{"formula": "As1 Mn1 O8 Y2", "sg": "I-4m2, #119", "xc": "r²SCAN+SOC", "orbital moments (spins along b, Mn) [μB]": -0.021}
{"formula": "BaCo2GeAs", "sg": "I4mm", "xc": "r²SCAN+SOC", "orbital moments (spins along [110], Co) [μB]": 0.064, "orbital moments (spins along c, Co) [μB]": 0.046}
{"formula": "Au2 Cu1 Mn1", "sg": "P4/mmm, #123", "xc": "r²SCAN+SOC", "orbital moments (spins along c, Au) [μB]": 0.018, "orbital moments (spins along a, Au) [μB]": 0.024}
{"formula": "Au1 Fe4 Rh1", "sg": "F-43m, #216", "xc": "r²SCAN+SOC", "orbital moments (spins along a, Fe) [μB]": 0.038, "orbital moments (spins along a, Rh) [μB]": 0.029, "orbital moments (spins along a, Au) [μB]": 0.049}
{"formula": "Cr1 Cu1 F5", "sg": "C2/m, #12", "xc": "r²SCAN+SOC", "orbital moments (spins along b, Cu) [μB]": 0.030, "orbital moments (spins along b, Cr) [μB]": -0.026, "orbital moments (spins along [−0.89 0 1], Cu) [μB]": 0.033, "orbital moments (spins along [−0.89 0 1], Cr) [μB]": -0.027}
{"formula": "Fe1 Se2 V1", "sg": "P-4m2, #115", "xc": "r²SCAN+SOC", "orbital moments (spins along c, V) [μB]": -0.020, "orbital moments (spins along a, V) [μB]": -0.014}
{"formula": "Ti2Co3Zn", "sg": "P4/mmm", "xc": "r²SCAN+SOC", "orbital moments (spins along c, Ti) [μB]": -0.009}
{"formula": "Ir3 Pt3 V2", "sg": "P-6m2, #187", "xc": "r²SCAN+SOC", "orbital moments (spins along c, Pt) [μB]": 0.013, "orbital moments (spins along a, Pt) [μB]": 0.008}
{"formula": "I2 Se2 Ti1 V1", "sg": "Imm2, #44", "xc": "r²SCAN+SOC", "orbital moments (spins along b, Ti) [μB]": -0.011, "orbital moments (spins along b, V) [μB]": 0.004, "orbital moments (spins along a, Ti) [μB]": -0.002}
{"formula": "Mn1 Ru2 Sn1", "sg": "P4/mmm, #123", "xc": "r²SCAN+SOC", "orbital moments (spins along c, Ru) [μB]": 0.031}
{"formula": "Al1 Ca2 Cr1 O5", "sg": "Ima2, #46", "xc": "r²SCAN+SOC", "orbital moments (spins along c, Cr) [μB]": -0.027, "orbital moments (spins along a, Cr) [μB]": -0.022}
{"formula": "Nb1 Sn1 V2", "sg": "Ama2, #40", "xc": "r²SCAN+SOC", "orbital moments (spins along c, Nb) [μB]": -0.006}